- La<sub>3</sub>TiO<sub>6</sub> [Cmc2<sub>1</sub>, no. 36]: r2SCAN+U total magnetic moment 1.0 μB/formula unit
- Ge2BrF3 [P212121]: r2SCAN+rVV10 total magnetic moment 0.00 μB/formula unit
- La<sub>2</sub>Po<sub>5</sub>O<sub>13</sub> [I-4m2, no. 119]: HSE06 total magnetic moment 0.00 μB/formula unit
- Mn<sub>4</sub>Ir<sub>3</sub>PtSn<sub>4</sub> [P-43m, no. 215]: TM (remark: not the ground state) total magnetic moment 14.30 μB/formula unit
- BiScO<sub>2</sub>Br<sub>2</sub> [Pmma, no. 51]: r2SCAN+rVV10 total magnetic moment 0.00 μB/formula unit
- NaFeCrO<sub>4</sub> [Pc, no. 7]: r2SCAN+U total magnetic moment 0.00 μB/formula unit
- Nb<sub>2</sub>BS MAX phase: r2SCAN total magnetic moment 0.00 μB/formula unit
- IrCo<sub>2</sub>Ni [P4/mmm, no. 123]: WC (remark: not the ground state) total magnetic moment 3.99 μB/formula unit
- Sc<sub>3</sub>Pt<sub>2</sub> [R-3, no. 148]: r2SCAN total magnetic moment 0.00 μB/formula unit
- MgRh<sub>4</sub>Zn<sub>3</sub> [P4/mmm, no. 123]: r2SCAN total magnetic moment 0.00 μB/formula unit
- TiMnRu<sub>2</sub> [P4/mmm, no. 123]: r2SCAN total magnetic moment 3.27 μB/formula unit
- CaGaAs [Pnma, no. 62]: r2SCAN total magnetic moment 0.00 μB/formula unit
- Rb<sub>2</sub>LaPaS<sub>4</sub> [P2/m, no. 10]: r2SCAN+rVV10 total magnetic moment 0.00 μB/formula unit
- L12 Ni<sub>3</sub>Pt: r2SCAN total magnetic moment 2.85 μB/formula unit
- CuS<sub>2</sub>O<sub>7</sub> [C2/c, no. 15]: r2SCAN+U+rVV10 (remark: the magnetic order is undecided) total magnetic moment 1.0 μB/formula unit
- BaCuScS<sub>3</sub> [Cmcm, no. 63]: r2SCAN total magnetic moment 0.00 μB/formula unit
- LiCoCu<sub>2</sub> [P-6m2, no. 187]: r2SCAN (remark: the magnetic order is undecided) total magnetic moment 0.00 μB/formula unit
- Ce<sub>2</sub>SeF<sub>4</sub> [R-3m, no. 166]: SOGGA (remark: other calculations of this phase find no net moment) total magnetic moment 2.00 μB/formula unit
- La<sub>3</sub>O<sub>4</sub>Br [Cmcm, no. 63]: r2SCAN+rVV10 total magnetic moment 0.00 μB/formula unit
- YZrRh [Pnma, no. 62]: PBEsol total magnetic moment 0.00 μB/formula unit
- Ba<sub>2</sub>Mg<sub>2</sub>Pd<sub>3</sub>Ag<sub>12</sub> [R-3m, no. 166]: r2SCAN-L total magnetic moment 0.00 μB/formula unit
- Rb<sub>2</sub>LiIrI<sub>6</sub> [P-3m1, no. 164]: r2SCAN+rVV10 total magnetic moment 0.00 μB/formula unit
- CeP [Pm-3m]: r2SCAN total magnetic moment 0.00 μB/formula unit
- CaMg<sub>3</sub>SiN<sub>4</sub> [I4<sub>1</sub>/a, no. 88]: r2SCANh total magnetic moment 0.00 μB/formula unit